Computed values

With r²SCAN, we obtain for Co3CrHf2 [No. 166] a Curie temperature of 582 K, a mean field temperature of 800 K, a Curie Weiss temperature of 786 K and a magnon bandwidth of 513 meV.
Calculations on R-3m PtCoO2(0001) on Fd-3m Lu2Sn2O7(110) with r²SCAN+rVV10 yield a shortest distance across of 2.01 Å and an interface dipole of 1.01 eV.
With r²SCAN, we obtain for Ni5AuPt4 [No. 123] (remark: doubtful) an orbital moment of the most magnetic element of 0.046 μB.
Calculations on Ni on Mg's site in MgCd2ZnSe4 [I-4] (in the growth that favours it most) with r²SCAN+rVV10 with HSE06 band edges yield a formation energy with Fermi level in mid gap of 0.54 eV.
With r²SCAN, we obtain for Tl5Pb4 [I4/mmm] a bulk modulus of 34 GPa.
Calculations on MnCaLiCl5 [No. 15] with r²SCAN+U+rVV10 shifted to the HSE06 gap yield a refractive index at long wavelengths of 1.61, an electronic permittivity of 2.58, a refractive index at 589 nm of 1.63, a birefringence at long wavelengths of 0.028, a birefringence at 589 nm of 0.030 and a Abbe number of 43.
Calculations on amorphous HfO2–Al2O3 (78 mol% HfO2, 22 mol% Al2O3) with r²SCAN+rVV10 (remark: a learned potential made the glass) yield an electronic dielectric constant of 3.89 and a static dielectric constant of 16.7.
Calculations on Cs3ScAs2O8 [No. 164] with r²SCAN yield an electrons per atom (filled shells, As 4p) of 1.2, a band centre from the valence band top (filled shells, As 4p) of -4.28 eV, an electrons per atom (filled shells, O 2p) of 5.1 and a band centre from the valence band top (filled shells, O 2p) of -1.81 eV.
Calculations on IrTaSe4 [No. 8] with r²SCAN+rVV10 yield a bulk over shear modulus of 2.45, a longitudinal sound speed of 2.85 km/s, a transverse sound speed of 1.47 km/s, a mean sound speed of 1.64 km/s, a Debye temperature of 175 K and a minimum lattice thermal conductivity of 0.41 W/(m K).
Calculations on La3BC2F2 [No. 62] with r²SCAN yield a field gradient Vzz (B) of -2.21 ×10²¹ V/m², a field gradient's asymmetry (B) of 0.28, a quadrupole coupling size (B) of 2.17 MHz and a highest NQR line (B) of 1.10 MHz.
Calculations on VAlO4 [No. 2] with r²SCAN yield an electronic permittivity of 3.61, a lowest optical vibration of 100 cm⁻¹ and a highest vibration at Γ, with the longitudinal shift of 1084 cm⁻¹.
With r²SCAN, we obtain for Fe7B3 [No. 186] a formation energy of -0.15 eV/atom.
Calculations on free holes in ordered Hg0.25Zn0.75Se [No. 31] with r²SCAN + SOC yield a highest power factor over relaxation time (600 K) of 17 ×10¹⁰ W/(m K² s) and a highest power factor over relaxation time (900 K) of 32 ×10¹⁰ W/(m K² s).
With r²SCAN+rVV10, we obtain for the 119Sn Mössbauer spectrum of SnAg2BaSe2S2 [No. 5] an isomer shift against CaSnO3 or SnO2 (Sn) of 1.47 mm/s, a quadrupole splitting (Sn) of 0.17 mm/s, a field gradient Vzz (Sn) of -2.00 ×10²¹ V/m² and a field gradient's asymmetry (Sn) of 0.36.
Calculations on TaTi4Hf3N8 [No. 166] with r²SCAN yield an electrons per atom (filled shells, Hf 5d) of 2.4, a band centre from the Fermi level (filled shells, Hf 5d) of -5.09 eV, an electrons per atom (filled shells, Ti 3d) of 2.5, a band centre from the Fermi level (filled shells, Ti 3d) of -3.71 eV, an electrons per atom (filled shells, Ta 5d) of 3.2 and a band centre from the Fermi level (filled shells, Ta 5d) of -4.69 eV.
With r²SCAN, we obtain for V5As [Cmmm] a permittivity at 633 nm (ε1) of 2.4 and a permittivity at 633 nm (ε2) of 23.